We ran r²SCAN on monoclinic Na2HfSe3 in #12 and found that its volume of the unit cell is 568.8 Å³, its number of atoms in the cell is 24 and its volume per atom is 23.70 Å³.

We ran r²SCAN on Mg2MnF6 in P42/mnm and found that its volume of the unit cell is 208.3 Å³ and its number of atoms in the cell is 18.

When orthorhombic Sc2Pt2Ga in #71 is calculated with r²SCAN, the volume of the unit cell is 181.4 Å³, the number of formula units Z is 2 and the volume per atom is 18.14 Å³.

We ran r2SCAN+rVV10 on orthorhombic Cs3TlBr4 in #25 and found that its volume of the unit cell (8 atoms) is 293.0 Å³.